At the r2SCAN + spin-orbit coupling level, p-type carriers in Cd4BeSe5 [#82] shows a peak relaxation-time-normalized power factor at room temperature of 7.2 ×10¹⁰ W/(m K² s), a peak relaxation-time-normalized power factor at 600 K of 22 ×10¹⁰ W/(m K² s) and a peak relaxation-time-normalized power factor at 900 K of 38 ×10¹⁰ W/(m K² s). According to r²SCAN, Hf4Zr4In3 [Immm] has a minimum Hf–Hf interatomic distance of 3.02 angstrom, a minimum Hf–In interatomic distance of 3.09 angstrom and a minimum Zr–In interatomic distance of 3.12 angstrom. According to MACE-MPA-0 (machine-learned potential), a neutral Cu interstitial in monoclinic BaCO3 [P21/m] (40-atom cell, from the pure elements) has a ΔE_f of 3.0 eV. At the PET-OMat-S (machine-learned potential) level, an Y substitutional on Mo in D019 MoCo3 [#194] (substituted fraction x = 1/6) shows a substitution energy of 1.0 eV.